1. tetragonal Zn4SeS3 [I-42m]: HSE06 with spin-orbit coupling where it matters, at 300 K density of states effective mass for electrons mde with the HSE06 hybrid functional 0.19 mₑ
2. rhombohedral copper tantalum oxide (CuTaO3) [R-3c]: HSE06 with spin-orbit coupling where it matters, at 300 K density of states effective mass for electrons mde with the HSE06 hybrid functional 1.95 mₑ